First-principles data

1. Ra2BeF6 (space group I4/mmm): r²SCAN0 formation energy -3.90 eV/atom
2. W2FeCoP2 (space group Pmc2_1): PBE formation energy -0.45 eV/atom
3. Cr2PSe3Cl3 (space group Cc): PBE formation energy -0.69 eV/atom
4. U2Si (space group Cmcm), ISPIN = 1: r2SCAN formation energy -0.22 eV/atom
5. NaAlF4 (space group R-3m): r2SCAN formation energy -3.55 eV/atom
6. AgAuS (space group Cmme): r²SCAN+rVV10 formation energy -0.05 eV/atom
7. TlInSnS4 (space group Pmma): r2SCAN formation energy -0.63 eV/atom
8. Pb2SnHg2S5 (space group R3m): PBEsol formation energy -0.32 eV/atom
9. ordered LiI0.75Br0.25 (space group Pm-3m): r2SCAN (remark: doubtful: it includes the strain energy of another functional's geometry) formation energy -1.56 eV/atom
10. NH4NaI2 (space group F-43m): r²SCAN+rVV10 formation energy -0.68 eV/atom
11. La2HgO4 (space group P-3m1): r2SCAN formation energy -2.79 eV/atom
12. NaCaSbTe3 (space group P3m1): r2SCAN formation energy -0.95 eV/atom
13. ZrSb (space group P6_3/mmc): r2SCAN formation energy -0.80 eV/atom
14. EuCrO3 (space group Pm-3m): PBE formation energy -2.49 eV/atom
15. TaRh2Zn (space group I4/mmm): r2SCAN formation energy -0.65 eV/atom
16. ordered Mg0.5Cd0.5S (space group P-4m2): HSE06+D3 formation energy -1.17 eV/atom
17. LiZnAs (space group Pnma): HSE06+D3 formation energy -0.59 eV/atom
18. Li3Co2O6 (space group Fdd2): r²SCAN+U formation energy -1.40 eV/atom
19. Ta2VN3 (space group P-6): PBEsol formation energy -1.24 eV/atom
20. ScInYN3 (space group P3m1): PBEsol formation energy -1.25 eV/atom
21. Ca6Ni2Si (space group P-3m1): r2SCAN formation energy -0.25 eV/atom
22. DyMg (space group Pm-3m): PBE formation energy -0.08 eV/atom
23. Sr3Re2O9 (space group R-3m): r2SCAN formation energy -2.50 eV/atom
24. MgNiSi (space group Ama2), no spin: r2SCAN formation energy -0.41 eV/atom
25. Lu2CoRu5B4 (space group Cmmm): PBEsol formation energy -0.47 eV/atom
26. RbMn3O6 (space group C2/m): r2SCAN formation energy -2.07 eV/atom
27. Hf2Si (space group I4/mcm): PET-OMAD-S (machine-learned potential) formation energy -0.80 eV/atom; vs measured: formation enthalpy = -190 kJ/mol (298 K)
28. VO (space group Pmmn): r2SCAN formation energy -2.23 eV/atom; vs measured: VO (face-centred cubic, Fm-3m): formation enthalpy = -431.8 kJ/mol (298 K)
29. HgHf(BO3)2 (space group R-3): r²SCANh formation energy -2.52 eV/atom
30. Na2HgI4 (space group P-42m): PET-OMat-S+D3(BJ) (machine-learned potential) (remark: doubtful: it relaxed to a cell whose proportions differ from the given one's by over 8%) formation energy -1.05 eV/atom
31. Bi2InS4Cl (space group C2/m): vdW-DF3-opt2 formation energy -0.64 eV/atom
32. Li2BeO2 (space group I-42d): r2SCAN formation energy -2.39 eV/atom